Simulation summary

We ran r²SCAN+rVV10 on CaSnS2F in P4/nmm (at 300 K) and found that its frequency below which heat is carried in 100 nm grains (50%) is 107 cm-1 and its frequency below which heat is carried in 100 nm grains (90%) is 228 cm-1.

When Ti10CuSb5 in I422 is calculated with r²SCAN, the mean Bader basin volume (Ti) is 12.8 Å³, the mean Bader basin volume (Cu) is 18.5 Å³ and the mean Bader basin volume (Sb) is 28.0 Å³.

We ran r²SCAN+D3(BJ) on HfTi2Te6 in P-31m (P-31m order with 67% unlike pairs) and found that its calculated band gap is 0.00 eV.

We ran r²SCAN+rVV10 on RbBaPaS4 in I4mm and found that its formation energy is -1.98 eV per atom.

We ran r²SCAN on TaRu3 in P-6m2 (remark: without LO-TO splitting) and found that its highest zone-center phonon is 245 cm⁻¹.

We ran rev-vdW-DF2 on strontium superoxide in P2/m (on the lattice of CaO4) and found that its density of states within about 0.2 eV of the Fermi level is 0.962 states/eV per atom.

We ran r²SCAN+rVV10 on Rb2CdP2S6 in P2_1/c and found that its distance to the next valence band is 0.00 eV.

When CoRh2Ir in I4/mmm is calculated with HSE, the calculated band gap is 0.00 eV.

When the Si(P) defect in Sr5P8 in C2/m (site 4i at 0.45 0 0.34, in the growth that favours it most) is calculated with r²SCAN+rVV10 with HSE06 band edges (remark: further charges may be stable), the formation energy with Fermi level in mid gap is -0.09 eV.

When the Mg(La) defect in LaY3O6 in C2 (site 2a at 0 0 0) is calculated with r²SCAN with HSE06 band edges, the transition level above valence band (0/-1) is 1.14 eV and the transition level below conduction band (0/-1) is 4.05 eV.

When the (100) PdTi2Ge2 surface in P4/mbm (6.4 Å film) is calculated with r²SCAN, the surface energy is 1.78 J/m².

We ran r²SCAN on the V(Ni)⁰ defect in YNiGa4 in Cmcm (Ni-rich) and found that its formation energy is 1.25 eV.

We ran r²SCAN on Er2Al3Ge4 in Cmce and found that its shear modulus is 45.0 GPa, its Young's modulus is 115 GPa, its Poisson ratio is 0.27, its density is 6.90 g/cm³, its hydrostatic bulk modulus is 82.7 GPa and its universal anisotropy index is 0.31.

We ran r²SCAN on CaAlGe in P-6m2 and found that its states at the Fermi level per eV per atom of its element (Ca 3d) is 0.44, its states at the Fermi level per eV per atom of its element (Al 3p) is 0.23, its states at the Fermi level per eV per atom of its element (Ge 4s) is 0.036 and its states at the Fermi level per eV per atom of its element (Ge 4p) is 0.16.

When TaAsO4 in C2/m is calculated with r²SCAN+rVV10, the electrons per atom (filled shells, O 2p) is 4.9 and the band centre from the valence band top (filled shells, O 2p) is -2.91 eV.

When LiCuMn2O4 in C2/m (double counting: following, bands: pbesol, kelvin: 600) is calculated with PBEsol+DMFT at 600 K, paramagnetic, the gap of the paramagnet by DMFT is 1.5 eV, the paramagnet's largest lasting local moment along one axis by DMFT is 3.90 μB and the largest instantaneous local moment along one axis by DMFT is 3.98 μB.

We ran r²SCAN on C8H14O2N2 in P-1 and found that its r2SCAN gap without the coupling is 4.98 eV.

When CsZnInI4 in P2_1/m is calculated with r²SCAN+rVV10, the electrons per atom (filled shells, In 5p) is 1.0, the electrons per atom (filled shells, I 5p) is 5.5 and the band centre from the valence band top (filled shells, I 5p) is -1.90 eV.

When SrZn2P in I-4m2 is calculated with GGA-PBEsol, the elastic constant C13 is 36.12 GPa, the elastic constant C33 is 104.1 GPa, the elastic constant C44 is 14.76 GPa, the Drude plasma energy (mean over directions) is 3.871 eV, the Drude plasma energy (in the basal plane) is 4.110 eV and the Drude plasma energy (along c) is 3.341 eV.

We ran r²SCAN on BaGaAlH2 in P3m1 and found that its formation energy is -0.51 eV per atom.

When Si on Hf's site next to a vacancy of Hf in HfSiO4 in I41/amd is calculated with PBE0, the binding energy (positive if they attract) (Si_Hf(0) + v_Hf(0) → Si_Hf–v_Hf(0)) is 2.01 eV, the binding energy (positive if they attract) (Si_Hf(0) + v_Hf(-1) → Si_Hf–v_Hf(-1)) is 2.73 eV and the binding energy (positive if they attract) (Si_Hf(0) + v_Hf(-2) → Si_Hf–v_Hf(-2)) is 2.80 eV.

When ScRhIrGa in F-43m is calculated with r²SCAN, the volume is 14.9 Å³ per atom.

We ran HSE06 + spin-orbit coupling on n-type carriers in RbCO2N5 in Cc (remark: The electrons are so heavy that they may hop rather than move in bands, which the calculation assumes) and found that its highest power factor over relaxation time (300 K) is 6.8 ×10¹⁰ W/(m K² s), its highest power factor over relaxation time (600 K) is 6.0 ×10¹⁰ W/(m K² s) and its highest power factor over relaxation time (900 K) is 4.8 ×10¹⁰ W/(m K² s).

We ran r²SCAN on Y2Ni3PtIn2 in P3m1 and found that its plasma frequency is 4.39 eV, its rms Fermi velocity is 4.48 ×10⁵ m/s, its resistivity times mean free path is 12.3 ×10⁻¹⁶ Ω m², its lowest plasma frequency is 3.63 eV, its highest plasma frequency is 4.72 eV and its resistivity times mean free path along best axis is 10.7 ×10⁻¹⁶ Ω m².

We ran r²SCAN + spin-orbit coupling on CsAgB2Br8 in P-3 and found that its r2SCAN gap with the coupling is 3.79 eV.

When ordered Sn0.125Ge0.75Si0.125 in P3m1 is calculated with GFN1-xTB (tight binding), the volume is 25.0 Å³ per atom.

We ran r²SCAN+rVV10 with HSE06 band edges on the V(Mg) defect in Ca2MgAs2 in Cmc2_1 (remark: further charges may be stable) and found that its transition level above valence band (-1/-2) is 0.55 eV and its transition level below conduction band (-1/-2) is 1.35 eV.

When EuAgSF in P4/nmm is calculated with GGA-PBEsol, the lowest optical phonon at the zone centre (negative if imaginary) is 44.22 cm⁻¹.

We ran HSE06+BSE on Li2MgSiS4 in I-4 and found that its binding energy of the lowest direct exciton is 0.445 eV and its refractive index at 589 nm with excitons is 2.256.

We ran r²SCAN on Ta7Ru6B8 in P6/m and found that its formation energy is -0.71 eV per atom.

We ran r²SCAN on CsGaS2-mC16 and found that its lattice thermal conductivity along a at 300 K by the Boltzmann equation in r2SCAN is 0.94 W/(m K), its lattice thermal conductivity along b at 300 K by the Boltzmann equation in r2SCAN is 0.46 W/(m K), its lattice thermal conductivity along c at 300 K by the Boltzmann equation in r2SCAN is 3.55 W/(m K), its free path beyond which half of the heat is carried at 300 K by the Boltzmann equation in r2SCAN is 8.7 nm, its mean lattice thermal conductivity with one isotope of each element at 300 K by the Boltzmann equation in r2SCAN is 1.55 W/(m K) and its share of the heat-carrying phonons' scattering that is by four-phonon collisions at 300 K by the Boltzmann equation in r2SCAN is 21.8 %.

We ran r²SCAN on La3Ni2Ga4 in C2/m and found that its permittivity at 633 nm (ε1) is -0.96 and its permittivity at 633 nm (ε2) is 18.